DFT results

[r2SCAN meta-GGA] V4ZnC2P (space group P-6m2, no. 187): energy above hull = 59 meV/atom, cohesive energy = 5.45 eV/atom, states at Fermi level = 0.40 per eV per atom, unenhanced Sommerfeld coefficient = 7.52 mJ/(mol K²), density = 5.87 g/cm³
[r2SCAN meta-GGA] LaMg5 (space group P6/mmm): energy above hull = 35 meV/atom, cohesive energy = 2.16 eV/atom, states at Fermi level = 0.52 per eV per atom, unenhanced Sommerfeld coefficient = 7.38 mJ/(mol K²), density = 2.74 g/cm³
[r2SCAN+rVV10] Sn4Sb3Se (space group Cmmm, no. 65): energy above hull = 38 meV/atom, cohesive energy = 3.21 eV/atom, states at Fermi level = 0.36 per eV per atom, unenhanced Sommerfeld coefficient = 6.72 mJ/(mol K²), density = 6.85 g/cm³, formation energy with spin-orbit coupling = -0.089 eV/atom
[r2SCAN meta-GGA] Ba3In3Sn8 (space group Immm, no. 71): energy above hull = 91 meV/atom, cohesive energy = 3.20 eV/atom, states at Fermi level = 0.37 per eV per atom, unenhanced Sommerfeld coefficient = 12.3 mJ/(mol K²), density = 6.36 g/cm³, formation energy with spin-orbit coupling = -0.383 eV/atom
[r2SCAN meta-GGA] GaAl5 (space group P-3m1): energy above hull = 33 meV/atom, cohesive energy = 3.43 eV/atom, states at Fermi level = 0.38 per eV per atom, unenhanced Sommerfeld coefficient = 5.40 mJ/(mol K²), density = 3.52 g/cm³
[r2SCAN meta-GGA] BaCuAgSn2 (space group I-4m2, no. 119): energy above hull = 52 meV/atom, cohesive energy = 3.44 eV/atom, states at Fermi level = 0.37 per eV per atom, unenhanced Sommerfeld coefficient = 4.30 mJ/(mol K²), density = 7.10 g/cm³, formation energy with spin-orbit coupling = -0.374 eV/atom
[r2SCAN meta-GGA] CaIn2Ga (space group P4/mmm): energy above hull = 111 meV/atom, cohesive energy = 2.79 eV/atom, states at Fermi level = 0.39 per eV per atom, unenhanced Sommerfeld coefficient = 3.72 mJ/(mol K²), density = 5.93 g/cm³
[r2SCAN meta-GGA] Mg2RhZn (space group Pm, no. 6): energy above hull = 49 meV/atom, cohesive energy = 2.96 eV/atom, states at Fermi level = 0.30 per eV per atom, unenhanced Sommerfeld coefficient = 2.88 mJ/(mol K²), density = 5.70 g/cm³
[r2SCAN+U+rVV10] Fr3Fe2Cl8 (space group C2/m): energy above hull = 47 meV/atom, states at Fermi level = 0.77 per eV per atom, unenhanced Sommerfeld coefficient = 23.5 mJ/(mol K²), density = 4.09 g/cm³, formation energy with spin-orbit coupling = -1.676 eV/atom
[r2SCAN meta-GGA] Pd6BBi2 (space group Fm-3m, no. 225): energy above hull = 42 meV/atom, cohesive energy = 4.16 eV/atom, states at Fermi level = 0.40 per eV per atom, unenhanced Sommerfeld coefficient = 8.55 mJ/(mol K²), density = 11.9 g/cm³, formation energy with spin-orbit coupling = -0.187 eV/atom
[r2SCAN meta-GGA] WSb2S (space group C2/m, no. 12): energy above hull = 54 meV/atom, cohesive energy = 4.29 eV/atom, states at Fermi level = 0.15 per eV per atom, unenhanced Sommerfeld coefficient = 1.44 mJ/(mol K²), density = 7.84 g/cm³, formation energy with spin-orbit coupling = -0.271 eV/atom
[r2SCAN+U+rVV10] Mn3Br7Cl (space group P3m1, no. 156): energy above hull = 71 meV/atom, states at Fermi level = 0.63 per eV per atom, unenhanced Sommerfeld coefficient = 16.3 mJ/(mol K²), density = 4.33 g/cm³